DFT results

* MgAl$_{2}$B$_{6}$ in P6/mmm: TM unit-cell volume (Z = 1) 76.97 Å³
* BaLa$_{2}$HfO$_{6}$ in R3: DFT-PBEsol cell volume (hexagonal axes) 495.6 Å³, number of formula units Z 3, volume per atom 16.52 Å³
* Al$_{4}$SbAs$_{3}$ in P$\bar{4}$3m: PBEsol+D3(BJ) unit cell volume 190.1 Å³, number of formula units Z 1, volume per atom 23.77 Å³
* Ga$_{4}$Al$_{12}$GeAs$_{15}$ in R3m: DFT-r2SCAN unit cell volume (hexagonal axes, Z = 3) 2202 Å³
* AgBiSF$_{2}$ in Cmcm: DFT-r2SCAN unit-cell volume 394.3 Å³, number of formula units Z 4
* Li$_{7}$TaO$_{6}$ in R3: vdW-DF-C09 cell volume V (hexagonal axes) 395.4 Å³, number of atoms in the cell 42
* Ge$_{15}$Si in Pm: DFT-PBEsol cell volume 363.8 Å³, number of formula units Z 1
* TiAlGe in P4/nmm: DFT-r2SCAN cell volume 99.72 Å³, number of formula units Z 2
* Ti$_{4}$AuC$_{2}$As in P$\bar{6}$m2: DFT-PBEsol volume of the conventional unit cell (8 atoms) 105.8 Å³
* Ca2ZrSnS6 in P21/c: DFT-PBEsol cell volume V 432.9 Å³, number of formula units Z 2
* MgTi2O4 in Fd-3m: r2SCAN-L cell volume (Z = 8) 605.7 Å³
* calcite-type vanadium borate: DFT-r2SCAN unit cell volume (hexagonal axes) 268.5 Å³, number of formula units Z 6, volume per atom 8.950 Å³
* Ag$_{3}$NO$_{3}$S in R3c: DFT-r2SCAN unit cell volume (hexagonal axes) 679.3 Å³, number of atoms in the cell 48
* HgSe$_{3}$ in C2: r2SCAN+rVV10 cell volume V (Z = 2) 211.4 Å³
* Pb2LaTaO6 in R-3: DFT-r2SCAN cell volume V (hexagonal axes, 30 atoms) 466.8 Å³
* CaNiTeO$_{6}$ in P312: r2SCAN+U unit-cell volume 109.4 Å³, number of atoms in the cell 9
* ordered AgSe$_{0.25}$S$_{0.75}$ in Pm: DFT-r2SCAN cell volume (8 atoms) 161.2 Å³
* HgInGaTe4 in P212121: r2SCAN+rVV10 volume of the conventional unit cell (28 atoms) 930.2 Å³
* Li$_{2}$AgAs in Cmcm: r2SCAN+rVV10 unit cell volume (Z = 4) 279.2 Å³
* ordered Al$_{0.5}$Ga$_{0.5}$Se in Cm: HSE06+D3(BJ) conventional cell volume (24 atoms) 570.0 Å³, volume per atom 23.75 Å³
* Hg5As2 in I213: HSE06+D3 volume of the unit cell (Z = 4) 832.2 Å³, volume per atom 29.72 Å³
* Sn3GeO4 in Cm: rev-vdW-DF2 cell volume 274.8 Å³, number of formula units Z 2
* wurtzite aluminum arsenide: PBE+D3(BJ) cell volume V (4 atoms) 91.29 Å³
* zirconium germanate in I4$_{1}$/amd: rigid-ion Morse (force field) conventional cell volume (24 atoms) 283.5 Å³
* Sr2Si5N8 in Pmn21: DFT-PBE unit cell volume (Z = 2) 372.0 Å³
* LaY2Co in Pnma: DFT-r2SCAN unit cell volume 437.8 Å³, number of atoms in the cell 16, volume per atom 27.36 Å³
* GaAl$_{3}$O$_{6}$ in R$\bar{3}$: DFT-PBE cell volume (hexagonal axes) 545.2 Å³, number of formula units Z 6
* Cs$_{2}$CaPb$_{2}$Te$_{4}$ in C2/m: DFT-r2SCAN cell volume 754.8 Å³, number of formula units Z 2
* RbLiAu4 in Cmmm: DFT-r2SCAN cell volume V 257.2 Å³, number of formula units Z 2, volume per atom 21.43 Å³
* NbMo$_{2}$Pt$_{2}$Si$_{6}$ in Cm: DFT-HSE06 unit-cell volume (Z = 2) 314.7 Å³
* indium sulfide in R$\bar{3}$m: DFT (LDA) cell volume V (hexagonal axes) 319.6 Å³, number of formula units Z 3
* Ba$_{2}$ScSbO$_{6}$ in Fm$\bar{3}$m: DFT-r2SCAN cell volume V (Z = 4) 555.6 Å³